Hf2Mo2C3 (C2/m) was studied in r2SCAN, where its product of resistivity and electron mean free path along the least favourable axis equals 23.6 ×10⁻¹⁶ Ω m². Within HSE06, conduction electrons in rhombohedral TlTbTe2 (R-3m) is found to have a largest ratio of power factor to scattering time at 300 K of 26 ×10¹⁰ W/(m K² s), a largest ratio of power factor to scattering time at 600 K of 55 ×10¹⁰ W/(m K² s) and a largest ratio of power factor to scattering time at 900 K of 79 ×10¹⁰ W/(m K² s). non-crystalline Zr0.64Lu0.18La0.13Hf0.05O1.845 was studied in r2SCAN+rVV10 (remark: a learned potential made the glass), where its mass per unit volume equals 6.347 g cm⁻³, its Young's modulus of elasticity equals 116.395 GPa, its cation coordination number (mean) equals 6.378, its average distance between bonded atoms equals 2.197 Å and its ΔE_form equals -3.695 eV/atom. Within PBEsol+DMFT, monoclinic Ca2V2N3 (C2/m) is found to have a largest local d moment surviving at long times in the paramagnet of 0.163 Bohr magnetons, a largest instantaneous d-electron local moment of 1.735 Bohr magnetons and a quasiparticle mass enhancement 1/Z of 1.232. triclinic B17H17S2 (P-1) was studied in r2SCAN+rVV10, where its closest B–H contact distance equals 1.18 Å, its nearest-neighbour B–B distance equals 1.71 Å and its closest B–S contact distance equals 1.86 Å. Within HSE06, monoclinic IrN2 (P21/c) (-1.5% uniaxial strain parallel to [100]) is found to have a frequency of the lowest Γ-point optical mode (negative values denote imaginary frequencies) of 185.5 cm⁻¹. Within r2SCAN+SOC, monoclinic K2TiI4Cl2 (C2/m) is found to have a spin-orbit-induced spin splitting in the valence band of 0.00 meV, a spin-splitting coefficient αVB of 0.00 eV Å, a spin-orbit-induced spin splitting in the conduction band of 0.00 meV and a conduction-band spin-splitting constant α of 0.00 eV Å. Within PBEsol, triclinic K3H3Br2ClI3 (P1) is found to have a crystal density of 2.617 g cm⁻³, an average nearest-neighbor distance ⟨dNN⟩ of 2.108 Å, a length of lattice vector a of 6.697 Å, a lattice parameter b of 8.169 Å, a c-axis length of 8.722 Å and an average nearest-neighbor distance for chlorine atoms of 1.384 Å. Within r2SCAN, tetragonal CaTi2Ga4 (I4/mmm) is found to have a magnetic moment of 0.00 μB per atom. Within r2SCANh, triclinic Cs9In5Si7O26 (P1) is found to have a magnetic moment of 0.00 μB per atom. Within r2SCAN with HSE06 band edges, N on O's site in CaP2O6 (Cc) (site 4a at 0.11 0.1 0.54) is found to have an unpaired electron count at charge 0 of 1 and an unpaired electron count at charge -1 of 0.00. The (-1 2 1) surface plane of triclinic Cs(C2HO4)(C2H2O4)·2H2O (P-1) (outermost layer O, subsurface O and H) was studied in r2SCAN+rVV10, where its surface energy σ equals 0.26 J m⁻².